Calculated properties

| Formula | Space group | Method | Remark | Result |
|---|---|---|---|---|
| Cu3AgGa5 | I-4m2 | PET-OMAD-S (machine-learned potential) | - | elastic constant C44 24.90 GPa; Poisson's ratio (Hill average) 0.385; longitudinal speed of sound in a polycrystal 3.948 km/s; transverse speed of sound in a polycrystal 1.708 km/s; elastic Debye temperature 227.9 K |
| BaRu2Sb2 | I4/mmm | PET-OMat-S (machine-learned potential) | without LO-TO splitting | highest zone-center phonon frequency 230 cm-1 |
| SnGe5S2Se4 | C2/m | r2SCAN meta-GGA | - | lattice constant a 17.62 Å; lattice constant b 3.904 Å; lattice constant c 8.365 Å; density 5.136 g/cm³; mean distance to the nearest neighbour 2.628 Å; β of the conventional cell 104.5 ° |
| KAg2PO3S | Cm | SevenNet-l3i5 (machine-learned potential) | - | lowest optical phonon at the zone centre (negative if imaginary) 15.25 cm⁻¹ |
| tetragonal CuInS2(110) on top of tetragonal CuAlSe2(110), lattice match 2 | - | r2SCAN+rVV10 | this method missed its lab check | conduction offset (film less substrate) -1.20 eV |
| Fe6RhIr | P4/mmm | r2SCAN meta-GGA | - | interband ε2 (0.5 eV) 56; interband ε2 (0.75 eV) 48; interband ε2 (1 eV) 31; interband ε2 (1.25 eV) 29; interband ε2 (1.5 eV) 25; interband ε2 (2 eV) 25 |
| Pt2InGa3 | Pmc21 | r2SCAN meta-GGA | - | reflectance (450 nm) 56 %; reflectance (550 nm) 59 %; reflectance (633 nm) 61 %; reflectance (650 nm) 62 % |
| CaZnGa | C2/m | r2SCAN meta-GGA | - | field gradient Vzz (Ca) 0.88 ×10²¹ V/m²; field gradient's asymmetry (Ca) 0.07; quadrupole coupling size (Ca) 0.864 MHz; highest NQR line (Ca) 0.185 MHz; field gradient Vzz (Zn) 4.32 ×10²¹ V/m²; field gradient's asymmetry (Zn) 0.11 |